[SevenNet-0 (machine-learned potential)] BiGa2PO8 [Cmmm]: softest optical mode frequency at q = 0 (negative if unstable) = -190.7 cm-1
[PBEsol] BiInPd2Zr2 [I-42d]: softest optical mode frequency at q = 0 (negative if unstable) = 82.99 cm-1
[HISS] ZnSr2O2Cl2 [I4/mmm]: softest optical mode frequency at q = 0 (negative if unstable) = 96.04 cm-1
[r2SCAN] Mg2SSe [R-3m], (0001) biaxial strain, ε = +1%: softest optical mode frequency at q = 0 (negative if unstable) = 133.4 cm-1, direction-averaged lattice contribution to the thermal conductivity at 300 K = 4.914 W/mK, in-plane (⊥ c) lattice thermal conductivity at 300 K = 4.929 W/mK, lattice thermal conductivity in the c direction at 300 K = 4.884 W/mK, directionally averaged lattice thermal conductivity at 300 K without isotope scattering = 5.033 W/mK
[PBEsol] MnP-type NiSi [Pnma], [100] axis strained uniaxially by +1%: softest optical mode frequency at q = 0 (negative if unstable) = 159.4 cm-1
[PBEsol] Li7O2Cl3 [I4/mmm], at 1.5 GPa: softest optical mode frequency at q = 0 (negative if unstable) = 108.0 cm-1, mean clamped-ion dielectric constant = 3.186, long-wavelength refractive index n∞ averaged over polarisation directions = 1.785, ne − no = -0.004
[EAM (force field)] CuPt3 [I4/mmm], fixed Co3Cu cell: softest optical mode frequency at q = 0 (negative if unstable) = 125.1 cm-1
[MACE-MPA-0 (machine-learned potential)] In3Cu4Ag [P3m1]: softest optical mode frequency at q = 0 (negative if unstable) = 17.56 cm-1
[PBEsol] spinel Ni2GeO4: softest optical mode frequency at q = 0 (negative if unstable) = 162.6 cm-1
[PBEsol] Cu5Ag [P4/mmm]: softest optical mode frequency at q = 0 (negative if unstable) = 81.09 cm-1, ab-plane electron-phonon resistivity at 300 K = 2.153 μΩ cm, phonon-induced electrical resistivity in the c direction at 300 K = 2.198 μΩ cm, electron-phonon coupling constant λ = 0.140, mean free path of electrons at 300 K = 35.18 nm
[vdW-DF-C09] In2PbCl6 [R3]: softest optical mode frequency at q = 0 (negative if unstable) = 39.83 cm-1
[PBEsol] Tl2Al2OSe3 [P3m1]: softest optical mode frequency at q = 0 (negative if unstable) = -98.10 cm-1